DFT results

| crystal | symmetry | system | method | result |
|---|---|---|---|---|
| LiScHfO4 | Imma | - | r2SCAN shifted to the HSE06 gap | index of refraction for a-polarized light (589 nm) 1.90; b-axis refractive index at 589 nm 1.93; real part of the refractive index for E ∥ c at 589 nm 1.91 |
| YRh2Ga2 | I4/mmm | - | r²SCAN | interband imaginary permittivity ε″ at 0.5 eV 42; interband imaginary permittivity ε″ at 0.75 eV 25; interband imaginary permittivity ε″ at 1 eV 21; interband imaginary permittivity ε″ at 1.25 eV 22; interband imaginary permittivity ε″ at 1.5 eV 20; interband imaginary permittivity ε″ at 2 eV 18 |
| CsNpGeI6 | C2 | - | r2SCAN+rVV10 | average volume per atom 48.5 Å^3/atom |
| Sr5H(PO4)3 | P63/m | - | r²SCAN | energy above the convex hull 0.0 meV atom⁻¹; cohesive energy (E_coh) 5.65 eV per atom; D_calc 4.02 g cm⁻³ |
| RuAl2Si | P63/mmc | - | r²SCAN | formation energy -0.51 eV per atom |
| Ta4S9Br8 | I4mm | - | r2SCAN+rVV10 | computed minimum direct band gap 1.42 eV; computed E_gap with SO coupling 1.35 eV |
| NbVC2 | P4/mmm | 1 + 1 superlattice | MS2 | mean density of states in a window of roughly ±0.4 eV centred on EF 0.496 states/eV per atom |
| Zr3Zn2Ga4 | C2/m | - | r²SCAN | shortest Zn–Ga bond length 2.43 Å; shortest Zr–Ga bond length 2.90 Å |
| TaFeCoPt | Pmmm | - | r2SCAN + spin-orbit coupling | spin magnetization 0.42 T |
| BaAu2 | P6/mmm | - | r²SCAN | 5p-projected electron count per Ba site in the occupied bands 6.0; band center ε_5p − EF of occupied Ba states -14.05 eV; 5d-projected electron count per Au site in the occupied bands 9.8; band center ε_5d − EF of occupied Au states -4.46 eV |
| Ba2CaBi2 | Cmc21 | at 300 K | r2SCAN+rVV10 | wavenumber below which modes carry 50% of the heat in a polycrystal with 100 nm grains 31 cm-1; wavenumber below which modes carry 90% of the heat in a polycrystal with 100 nm grains 64 cm-1 |
| Ru4RhPt4 | I4/mmm | - | r²SCAN | interband imaginary permittivity ε″ at 0.5 eV 217; interband imaginary permittivity ε″ at 0.75 eV 178; interband imaginary permittivity ε″ at 1 eV 120; interband imaginary permittivity ε″ at 1.25 eV 80; interband imaginary permittivity ε″ at 1.5 eV 61; interband imaginary permittivity ε″ at 2 eV 37 |